{"formula": "CsSc2F7", "sg": "Cmmm", "xc": "r2SCAN+rVV10, harmonic", "lowest zone-center optical phonon frequency from r2SCAN (imaginary modes shown as negative) [cm⁻¹]": 63, "highest optical phonon frequency at the Gamma point calculated with r2SCAN without LO/TO splitting [cm⁻¹]": 521, "DFT (r2SCAN) frequency of the lowest-lying period-doubling lattice mode (imaginary taken as negative) [cm⁻¹]": -24, "max. imag. phonon freq. (r2SCAN, listed as negative, 0 if none) [cm⁻¹]": -24, "highest r2SCAN phonon frequency [cm⁻¹]": 591}
{"formula": "Be2SiO4", "sg": "I-42d", "xc": "r2SCAN, harmonic", "lowest zone-center optical phonon frequency from r2SCAN (imaginary modes shown as negative) [cm⁻¹]": 304, "highest optical phonon frequency at the Gamma point calculated with r2SCAN without LO/TO splitting [cm⁻¹]": 951, "DFT (r2SCAN) frequency of the lowest-lying period-doubling lattice mode (imaginary taken as negative) [cm⁻¹]": 175, "max. imag. phonon freq. (r2SCAN, listed as negative, 0 if none) [cm⁻¹]": 0, "highest r2SCAN phonon frequency [cm⁻¹]": 1102, "average phonon frequency (r2SCAN) [cm⁻¹]": 593}